DFT results

Compound; Symmetry; Functional; Net magnetic moment [μB per atom]
As1 Cl1 V2; R-3m; DFT (r2SCAN); 0.00
layered perovskite LiLaTiO4; -; DFT (r2SCAN); 0.00
Ba1 Cl6 Sr2; I4/mmm; DFT (r2SCAN); 0.00
Ac1 Cu1 O3; Pm-3m; DFT (PBEsol); 0.00